DFT results

Task: estimate the r2SCAN+rVV10 result for La3CTe2 (C2/c).
Answer: centre of gravity of the occupied Te 5s states with respect to the Fermi energy -11.88 eV, electron occupation of the 5p subshell per tellurium atom 4.4 and centre of gravity of the occupied Te 5p states with respect to the Fermi energy -3.60 eV

Task: estimate the r2SCAN+rVV10 result for Y6Bi3SbTe2 (#12).
Answer: centre of gravity of the occupied Te 5p states with respect to the Fermi energy -4.44 eV

Q: What does r2SCAN give for the titanium aluminum antimonide Ti2AlSb3 (#115)?
A: The centre of gravity of the occupied Sb 5p states with respect to the Fermi energy is -3.14 eV.

Q: What does r2SCAN give for La2FeCoGe2C (Cm)?
A: The centre of gravity of the occupied Co 3d states with respect to the Fermi energy is -2.40 eV, the electron occupation of the 4s subshell per germanium atom is 1.4, the centre of gravity of the occupied Ge 4s states with respect to the Fermi energy is -8.76 eV, the electron occupation of the 4p subshell per germanium atom is 3.0, the centre of gravity of the occupied Ge 4p states with respect to the Fermi energy is -2.66 eV and the electron occupation of the 2p subshell per carbon atom is 3.2.

Q: What does r2SCAN give for the nickel indium tin selenide Ni3InSnSe2 (#166)?
A: The centre of gravity of the occupied Sn 5s states with respect to the Fermi energy is -7.48 eV, the electron occupation of the 5p subshell per tin atom is 2.5, the centre of gravity of the occupied Sn 5p states with respect to the Fermi energy is -3.92 eV, the electron occupation of the 4p subshell per selenium atom is 4.4 and the centre of gravity of the occupied Se 4p states with respect to the Fermi energy is -4.56 eV.

Q: What does r2SCAN+rVV10 give for the magnesium indium telluride Mg3InTe4 (#121)?
A: The centre of gravity of the occupied Te 5p states with respect to the Fermi energy is -3.52 eV.

Task: estimate the r2SCAN result for the calcium gallium arsenide CaGaAs (#63).
Answer: centre of gravity of the occupied As 4p states with respect to the Fermi energy -2.95 eV

Task: estimate the r2SCAN result for Ag2CuSiS4 (#82).
Answer: centre of gravity of the occupied S 3p states with respect to the Fermi energy -3.42 eV

Task: estimate the r2SCAN+rVV10 result for LaPdBi2 (P4/nmm).
Answer: centre of gravity of the occupied Bi 6s states with respect to the Fermi energy -10.91 eV, electron occupation of the 6p subshell per bismuth atom 3.3 and centre of gravity of the occupied Bi 6p states with respect to the Fermi energy -2.56 eV

Task: estimate the r2SCAN+rVV10 result for YTeS (Immm).
Answer: centre of gravity of the occupied S 3p states with respect to the Fermi energy -2.55 eV

Task: estimate the r2SCAN result for the lanthanum manganese carbide LaMn2C2 (#139).
Answer: centre of gravity of the occupied C 2p states with respect to the Fermi energy -4.00 eV

Task: estimate the r2SCAN+rVV10 result for Ba2Sn2Sb2As (C2/m).
Answer: centre of gravity of the occupied As 4p states with respect to the Fermi energy -1.79 eV